{"formula": "tetragonal Au₄Ag₄Sb", "sg": "I4/mmm, #139", "xc": "r2SCAN", "absorption of a small sphere in water (400 to 700 nm) [μm²/μm³]": 21, "absorption of a small sphere in water (700 to 1350 nm) [μm²/μm³]": 3.4}
{"formula": "ZrTi2NbN4", "sg": "P2/m", "xc": "r2SCAN", "absorption of a small sphere in water (400 to 700 nm) [μm²/μm³]": 48, "absorption of a small sphere in water (700 to 1350 nm) [μm²/μm³]": 1.5}
{"formula": "monoclinic Zn₃Cu₂Sc₂", "sg": "C2/m, #12", "xc": "r2SCAN", "absorption of a small sphere in water (400 to 700 nm) [μm²/μm³]": 21, "absorption of a small sphere in water (700 to 1350 nm) [μm²/μm³]": 4.9}
{"formula": "hexagonal SnCoSc₃", "sg": "P6₃/mmc, #194", "xc": "r2SCAN", "absorption of a small sphere in water (400 to 700 nm) [μm²/μm³]": 12, "absorption of a small sphere in water (700 to 1350 nm) [μm²/μm³]": 4.5}
{"formula": "Rh3Zn3Ga", "sg": "Cmmm", "xc": "r2SCAN", "absorption of a small sphere in water (400 to 700 nm) [μm²/μm³]": 20, "absorption of a small sphere in water (700 to 1350 nm) [μm²/μm³]": 7.2}
{"formula": "orthorhombic Co₂LaB₆", "sg": "Immm, #71", "xc": "r2SCAN", "absorption of a small sphere in water (400 to 700 nm) [μm²/μm³]": 15, "absorption of a small sphere in water (700 to 1350 nm) [μm²/μm³]": 5.1}
{"formula": "TiV2Pt", "sg": "P42/mmc", "xc": "r2SCAN", "absorption of a small sphere in water (400 to 700 nm) [μm²/μm³]": 12, "absorption of a small sphere in water (700 to 1350 nm) [μm²/μm³]": 2.7}
{"formula": "tetragonal Cu₂EuGe₂", "sg": "I4/mmm, #139", "xc": "r2SCAN", "absorption of a small sphere in water (400 to 700 nm) [μm²/μm³]": 19, "absorption of a small sphere in water (700 to 1350 nm) [μm²/μm³]": 9.4}
{"formula": "monoclinic Ag₂Mg₅", "sg": "C2/c, #15", "xc": "r2SCAN", "absorption of a small sphere in water (400 to 700 nm) [μm²/μm³]": 8.3, "absorption of a small sphere in water (700 to 1350 nm) [μm²/μm³]": 2.6}
{"formula": "Y6Ni13Al4", "sg": "Im-3m", "xc": "r2SCAN", "absorption of a small sphere in water (400 to 700 nm) [μm²/μm³]": 18, "absorption of a small sphere in water (700 to 1350 nm) [μm²/μm³]": 4.7}
{"formula": "orthorhombic AgCu₃Sc₄", "sg": "Pmmm, #47", "xc": "r2SCAN", "absorption of a small sphere in water (400 to 700 nm) [μm²/μm³]": 26, "absorption of a small sphere in water (700 to 1350 nm) [μm²/μm³]": 9.5}
{"formula": "Y3Mg3RhPt2", "sg": "P-62m", "xc": "r2SCAN", "absorption of a small sphere in water (400 to 700 nm) [μm²/μm³]": 21, "absorption of a small sphere in water (700 to 1350 nm) [μm²/μm³]": 5.5}
{"formula": "tetragonal Rh₂LaBaN₂", "sg": "P4̄m2, #115", "xc": "r2SCAN", "absorption of a small sphere in water (400 to 700 nm) [μm²/μm³]": 25, "absorption of a small sphere in water (700 to 1350 nm) [μm²/μm³]": 7.9}
{"formula": "YCdZn", "sg": "P-62m", "xc": "r2SCAN", "absorption of a small sphere in water (400 to 700 nm) [μm²/μm³]": 19, "absorption of a small sphere in water (700 to 1350 nm) [μm²/μm³]": 5.8}
{"formula": "orthorhombic UBN", "sg": "Cmcm, #63", "xc": "r2SCAN", "absorption of a small sphere in water (400 to 700 nm) [μm²/μm³]": 16, "absorption of a small sphere in water (700 to 1350 nm) [μm²/μm³]": 5.2}
{"formula": "rhombohedral ZnNi₄Ti₃", "sg": "R3̄m, #166", "xc": "r2SCAN", "absorption of a small sphere in water (400 to 700 nm) [μm²/μm³]": 10, "absorption of a small sphere in water (700 to 1350 nm) [μm²/μm³]": 7.7}
{"formula": "tetragonal V₅B₂S", "sg": "I4/mcm, #140", "xc": "r2SCAN", "absorption of a small sphere in water (400 to 700 nm) [μm²/μm³]": 12, "absorption of a small sphere in water (700 to 1350 nm) [μm²/μm³]": 4.8}
{"formula": "orthorhombic TiInCuSe₂S", "sg": "Cmcm, #63", "xc": "r2SCAN", "absorption of a small sphere in water (400 to 700 nm) [μm²/μm³]": 15, "absorption of a small sphere in water (700 to 1350 nm) [μm²/μm³]": 4.0}
{"formula": "tetragonal Zn₄Ca", "sg": "I4/mmm, #139", "xc": "r2SCAN", "absorption of a small sphere in water (400 to 700 nm) [μm²/μm³]": 10, "absorption of a small sphere in water (700 to 1350 nm) [μm²/μm³]": 3.2}
{"formula": "trigonal Ti₉C₂O₄", "sg": "P3̄c1, #165", "xc": "r2SCAN", "absorption of a small sphere in water (400 to 700 nm) [μm²/μm³]": 14, "absorption of a small sphere in water (700 to 1350 nm) [μm²/μm³]": 5.1}
{"formula": "trigonal CdBa₃Te₂O₉", "sg": "P3̄m1, #164", "xc": "r2SCAN", "absorption of a small sphere in water (400 to 700 nm) [μm²/μm³]": 7.0, "absorption of a small sphere in water (700 to 1350 nm) [μm²/μm³]": 18}
{"formula": "rhombohedral Zn₁₇AgY", "sg": "R3m, #160", "xc": "r2SCAN", "absorption of a small sphere in water (400 to 700 nm) [μm²/μm³]": 8.9, "absorption of a small sphere in water (700 to 1350 nm) [μm²/μm³]": 2.9}
{"formula": "WC-type HfS", "xc": "r2SCAN", "absorption of a small sphere in water (400 to 700 nm) [μm²/μm³]": 11, "absorption of a small sphere in water (700 to 1350 nm) [μm²/μm³]": 2.9}
{"formula": "tetragonal GaZn₂Au₄Sr₂", "sg": "I4/mmm, #139", "xc": "r2SCAN", "absorption of a small sphere in water (400 to 700 nm) [μm²/μm³]": 24, "absorption of a small sphere in water (700 to 1350 nm) [μm²/μm³]": 4.0}
{"formula": "orthorhombic In₄Ca", "sg": "Imma, #74", "xc": "r2SCAN", "absorption of a small sphere in water (400 to 700 nm) [μm²/μm³]": 9.8, "absorption of a small sphere in water (700 to 1350 nm) [μm²/μm³]": 1.8}
{"formula": "tetragonal BiInPd₅", "sg": "P4/mmm, #123", "xc": "r2SCAN", "absorption of a small sphere in water (400 to 700 nm) [μm²/μm³]": 18, "absorption of a small sphere in water (700 to 1350 nm) [μm²/μm³]": 3.2}
{"formula": "orthorhombic CuPtRhHf", "sg": "Pmmm, #47", "xc": "r2SCAN", "absorption of a small sphere in water (400 to 700 nm) [μm²/μm³]": 7.6, "absorption of a small sphere in water (700 to 1350 nm) [μm²/μm³]": 1.8}
{"formula": "rhombohedral Al₂BaSb₂", "sg": "R3̄m, #166", "xc": "r2SCAN+rVV10", "absorption of a small sphere in water (400 to 700 nm) [μm²/μm³]": 7.4, "absorption of a small sphere in water (700 to 1350 nm) [μm²/μm³]": 1.2}
{"formula": "PdSn5As4", "sg": "I4/mmm", "xc": "r2SCAN", "absorption of a small sphere in water (400 to 700 nm) [μm²/μm³]": 8.0, "absorption of a small sphere in water (700 to 1350 nm) [μm²/μm³]": 2.6}
{"formula": "orthorhombic NbTi₂P", "sg": "Cmcm, #63", "xc": "r2SCAN", "absorption of a small sphere in water (400 to 700 nm) [μm²/μm³]": 13, "absorption of a small sphere in water (700 to 1350 nm) [μm²/μm³]": 4.8}
{"formula": "hexagonal ZnCo₃Nb₂", "sg": "P6₃/mmc, #194", "xc": "r2SCAN", "absorption of a small sphere in water (400 to 700 nm) [μm²/μm³]": 11, "absorption of a small sphere in water (700 to 1350 nm) [μm²/μm³]": 3.6}
{"formula": "tetragonal Al₄Au₄Ca", "sg": "P4₂/nmc, #137", "xc": "r2SCAN", "absorption of a small sphere in water (400 to 700 nm) [μm²/μm³]": 17, "absorption of a small sphere in water (700 to 1350 nm) [μm²/μm³]": 3.9}